## BaCrAs2O8 in #12
r2SCAN+U shifted to the HSE06 gap results
refractive index at 13° from [001] at a wavelength of 589 nm: 1.92
n (λ = 589 nm, E at 14° to b): 1.94
n(589 nm) nearly ⊥ bc: 2.23

## Tl2GeF6 in #225, Cl substituting for F (ClF), substituted fraction x = 1/24
HSE06 results
remark: doubtful: it includes the strain energy of another functional's geometry
substitution energy E_sub: 2.17 eV

## BiAgAuSe3 in #11, neutral Ag vacancy (VAg), pure-element reservoirs, 24-atom supercell
HSE06 results
remark: doubtful: it includes the strain energy of another functional's geometry
energy of formation: -0.14 eV

## Ir3Ni in #65
r²SCAN results
formation energy from the elements: 0.04 eV/atom

## BaK2O2 (0001) surface in #164
band alignment in G0W0 (on r2SCAN's bands) results
surface G₀W₀ ionization energy (IE) of the lowest-energy facet: 2.68 eV
surface G0W0 electron affinity: -1.53 eV

## chalcopyrite MgSiAs2
PET-OMAD-S+D3(BJ) (machine-learned potential) results
cell volume per atom: 22.6 Å³ per atom

## LiAlSe2 in I-42d
r²SCAN results
bulk modulus B: 41 GPa

## Fe3MnN4 in #42
PBEsol+DMFT results
max. long-lived d moment (PM state): 0.893 Bohr magnetons
instantaneous d-shell moment (maximum over sites): 2.131 Bohr magnetons
quasiparticle mass renormalisation: 1.715

## HgMgS2 in #156, electrons
HSE06+SOC results
(S²σ/τ)_max at T = 300 K: 1.7 ×10¹⁰ W/(m K² s)
(S²σ/τ)_max at T = 600 K: 4.5 ×10¹⁰ W/(m K² s)
(S²σ/τ)_max at T = 900 K: 8.1 ×10¹⁰ W/(m K² s)

## ilmenite-type ZnGeO3 in R-3
HSE06 results
calculated E_gap: 4.42 eV

## BiSr5S2F9 in #99
r2SCAN+rVV10 results
cell volume per atom: 17.8 Å³ per atom

## La2PdCuGe2 in P-6m2, at 3 GPa
r2SCAN+SOC results
cell volume per atom: 21.9 Å³ per atom

## Rh2Ce in #227
r²SCAN results
mean Bader atomic volume of cerium: 18.6 Å^3
mean Bader atomic volume of rhodium: 17.7 Å^3

## alpha-ZnC2O4·2H2O
r2SCAN+rVV10 results
11 component of the elastic stiffness tensor in Voigt notation: 23.3 GPa
12 component of the elastic stiffness tensor in Voigt notation: 16.3 GPa
13 component of the elastic stiffness tensor in Voigt notation: 16.4 GPa
22 component of the elastic stiffness tensor in Voigt notation: 172 GPa
23 component of the elastic stiffness tensor in Voigt notation: 38.6 GPa
33 component of the elastic stiffness tensor in Voigt notation: 107 GPa

## YPt5Al2 in I4/mmm
r²SCAN results
orbital-resolved DOS at EF for Y 4d (eV⁻¹ per Y atom): 0.16
orbital-resolved DOS at EF for Pt 5d (eV⁻¹ per Pt atom): 0.15
orbital-resolved DOS at EF for Al 3p (eV⁻¹ per Al atom): 0.17

## Hg2Cs2GeI4 in #139
r2SCAN+rVV10 results
magnitude of e²qQ/h at the Ge site: 20.6 MHz
highest pure quadrupole resonance frequency of germanium: 3.43 MHz
EFG Vzz (I): 29.4 ×10²¹ V/m²
electric field gradient asymmetry η at the iodine nucleus: 0.02
magnitude of e²qQ/h at the I site: 490 MHz
highest pure quadrupole resonance frequency of iodine: 147 MHz